DFT results

We ran vdW-DF-cx on lanthanum zirconium oxide (La₂Zr₂O₇) in Fd3̄m, No. 227 and found that its cell volume is 1248 Å³, its number of formula units Z is 8 and its volume per atom is 14.18 Å³.
We ran r²SCAN on ScZr₂As₃ in C2/m, No. 12 and found that its cell volume (Z = 4) is 504.2 Å³.
When ErBiW₂O₉ in Pnma, No. 62 is calculated with r2SCAN+rVV10, the cell volume is 696.3 Å³, the number of atoms in the cell is 52 and the volume per atom is 13.39 Å³.
We ran GGA-PBE on ullmannite-type PdSbS and found that its cell volume (12 atoms) is 246.6 Å³.
When Sr₃BiBr₃ in Pm3̄m, No. 221 is calculated with GGA-PBEsol, the cell volume is 262.2 Å³ and the number of atoms in the cell is 7.
When Ba₃O₂(O₂) in Cmcm, No. 63 is calculated with r²SCAN, the cell volume (28 atoms) is 534.8 Å³ and the volume per atom is 19.10 Å³.
When CrB-type scandium monosilicide is calculated with r²SCAN, the cell volume (Z = 4) is 144.6 Å³ and the volume per atom is 18.08 Å³.
When Ba₃W₂N₆ in I4/mmm, No. 139 is calculated with GGA-PBEsol, the cell volume (22 atoms) is 357.5 Å³.
We ran r²SCAN on MgIrNiIn in F4̄3m, No. 216 and found that its cell volume (16 atoms) is 243.5 Å³.
When C₁₃H₁₂ClNO₂ in P1̄, No. 2 is calculated with r2SCAN+rVV10, the cell volume is 548.1 Å³ and the number of atoms in the cell is 58.
We ran GGA-PBEsol on SrCo₂B₂ in Fddd, No. 70 and found that its cell volume is 502.9 Å³, its number of atoms in the cell is 40 and its volume per atom is 12.57 Å³.
When Au2In2C3 in R3m is calculated with AM05, the cell volume (hexagonal axes, Z = 3) is 348.3 Å³ and the volume per atom is 16.59 Å³.
When PbSc₂SnO₆ in R3, No. 146 is calculated with B1WC, the cell volume (hexagonal axes) is 384.2 Å³, the number of atoms in the cell is 30 and the volume per atom is 12.81 Å³.
We ran PET-MAD-S 1.6 (machine-learned potential) on Mg₄Pt₂SnGe in P6̄m2, No. 187 and found that its cell volume is 149.8 Å³ and its number of atoms in the cell is 8.
We ran CHGNet 0.3.0 (machine-learned potential) on CuFe in R3̄m, No. 166 and found that its cell volume (hexagonal axes) is 70.45 Å³, its number of atoms in the cell is 6 and its volume per atom is 11.74 Å³.
When rock-salt tin(II) selenide is calculated with r²SCAN, the cell volume (8 atoms) is 217.8 Å³.